Simulation summary

Calculations on Mn2CoZn (P4_2/mnm, no. 136) with r²SCAN yield a ρ of 7.52 g/cm^3, an E_compound − E_competing phases of 94 meV atom⁻¹, a cohesive energy of 3.26 eV/atom and a D(EF) of 0.50 per eV per atom.